{"formula": "Zn3SnSe5", "sg": "C2221", "xc": "r2SCAN+rVV10", "unit-cell volume [Å³]": 888.5, "number of formula units Z": 4, "volume per atom [Å³]": 24.68}
{"formula": "DyNi3Au2", "sg": "P6/mmm", "xc": "DFT (PBE)", "volume of the unit cell [Å³]": 291.2, "number of formula units Z": 3}
{"formula": "Mg2MnO3 (magnesium manganese oxide)", "sg": "P2/c, No. 13", "xc": "r2SCAN+U", "unit cell volume [Å³]": 236.6, "number of atoms in the cell": 24, "volume per atom [Å³]": 9.860}
{"formula": "intermetallic Mg3Au2Zn2", "sg": "Cmmm, No. 65", "xc": "DFT (r2SCAN)", "volume of the unit cell (Z = 2) [Å³]": 239.7}
{"formula": "cubic mercuric fluoride", "xc": "PET-OMAD-S (machine-learned potential)", "volume of the conventional unit cell [Å³]": 169.5, "number of atoms in the cell": 12}
{"formula": "intermetallic ZrCuGa", "sg": "P63/mmc, No. 194", "xc": "DFT (r2SCAN)", "cell volume V (6 atoms) [Å³]": 98.88, "volume per atom [Å³]": 16.48}
{"formula": "Nb12TlAs4Te12", "sg": "Cm, No. 8", "xc": "r2SCAN+rVV10", "cell volume V (58 atoms) [Å³]": 1353, "volume per atom [Å³]": 23.32}
{"formula": "SnNbZrBa3O9", "sg": "Amm2, No. 38", "xc": "DFT (PBE)", "unit cell volume (Z = 2) [Å³]": 436.9}
{"formula": "KEuPdO3 (potassium europium palladium oxide)", "sg": "C2/m, No. 12", "xc": "DFT (r2SCAN)", "unit cell volume [Å³]": 365.5, "number of atoms in the cell": 24}
{"formula": "intermetallic MnZn2", "sg": "I4/mmm, No. 139", "xc": "DFT (r2SCAN)", "conventional cell volume (6 atoms) [Å³]": 85.26}
{"formula": "intermetallic LuAuSn", "sg": "F-43m, No. 216", "xc": "r2SCAN+rVV10", "unit cell volume (Z = 4) [Å³]": 283.9}
{"formula": "B2NAs", "sg": "P-4m2", "xc": "optB86b-vdW", "cell volume V [Å³]": 38.55, "number of formula units Z": 1}
{"formula": "Au2AgInSb (gold silver indium antimonide)", "sg": "P3m1, No. 156", "xc": "hybrid DFT (HSE06)", "remark": "doubtful: it relaxed to a cell whose proportions differ from the given one's by over 8%", "cell volume V (5 atoms) [Å³]": 113.1}
{"formula": "MgB12C2", "sg": "R-3m, No. 166", "xc": "DFT (PBEsol)", "volume of the unit cell (hexagonal axes, 45 atoms) [Å³]": 345.6, "volume per atom [Å³]": 7.680}
{"formula": "Hf7Nb2N9 (hafnium niobium nitride)", "sg": "Fm-3m, No. 225", "xc": "DFT (r2SCAN)", "unit cell volume (216 atoms) [Å³]": 2469}
{"formula": "CsCdP (cesium cadmium phosphide)", "sg": "P-6m2, No. 187", "xc": "PET-OMat-S (machine-learned potential)", "unit cell volume (Z = 1) [Å³]": 101.1, "volume per atom [Å³]": 33.71}
{"formula": "Ti3GaC", "sg": "Pm-3m", "xc": "DFT (r2SCAN)", "volume of the unit cell (Z = 1) [Å³]": 71.27}
{"formula": "Ni4P2O9", "sg": "Pnma, No. 62", "xc": "DFT (r2SCAN)", "unit-cell volume (Z = 4) [Å³]": 688.8}
{"formula": "intermetallic HfZrBi", "sg": "I4/mmm, No. 139", "xc": "r2SCAN+SOC", "unit-cell volume (12 atoms) [Å³]": 282.2}
{"formula": "Sc3BeB5 (scandium beryllium boride)", "sg": "P-62m, No. 189", "xc": "DFT (r2SCAN)", "volume of the conventional unit cell [Å³]": 95.49, "number of atoms in the cell": 9}
{"formula": "actinium iodide", "sg": "P63/m, No. 176", "xc": "PET-OMat-S (machine-learned potential)", "volume of the conventional unit cell [Å³]": 347.0, "number of formula units Z": 2}
{"formula": "PdGeS4", "sg": "P2/m", "xc": "rVV10", "volume of the unit cell (6 atoms) [Å³]": 121.6, "volume per atom [Å³]": 20.27}
{"formula": "BiSbS2I2", "sg": "P21/m, No. 11", "xc": "r2SCAN+rVV10", "conventional cell volume (12 atoms) [Å³]": 366.8}
{"formula": "tungsten diarsenide", "sg": "Cmc21, No. 36", "xc": "DFT (r2SCAN)", "cell volume [Å³]": 205.5, "number of formula units Z": 4}
{"formula": "ZrTiMoLi", "sg": "F-43m", "xc": "r2SCAN+D3(BJ)-ATM", "unit cell volume (Z = 4) [Å³]": 268.1}
{"formula": "PbMnF6 (lead manganese fluoride)", "sg": "R-3, No. 148", "xc": "r2SCAN+U", "conventional cell volume (hexagonal axes) [Å³]": 370.1, "number of atoms in the cell": 24}
{"formula": "lithium chloride", "sg": "P63/mmc, No. 194", "xc": "hybrid DFT (HSE06)", "cell volume V (4 atoms) [Å³]": 78.84, "volume per atom [Å³]": 19.71}
{"formula": "NaNbTe2 (sodium niobium telluride)", "sg": "P21/m, No. 11", "xc": "r2SCAN+rVV10", "unit cell volume [Å³]": 200.9, "number of formula units Z": 2, "volume per atom [Å³]": 25.11}
{"formula": "TbAl2Si2 (terbium aluminum silicide)", "sg": "P-3m1, No. 164", "xc": "vdW-DF-cx", "cell volume V [Å³]": 99.20, "number of atoms in the cell": 5}
{"formula": "Li2TiWO6", "sg": "R3", "xc": "DFT (PBE)", "unit-cell volume (hexagonal axes) [Å³]": 308.3, "number of atoms in the cell": 30}
{"formula": "NbMoN2Br2", "sg": "P-6m2", "xc": "DFT (PBEsol)", "unit-cell volume (Z = 1) [Å³]": 92.31}
{"formula": "intermetallic Au3Bi2Sn", "sg": "C2/m, No. 12", "xc": "DFT (PBEsol)", "cell volume (12 atoms) [Å³]": 281.6, "volume per atom [Å³]": 23.47}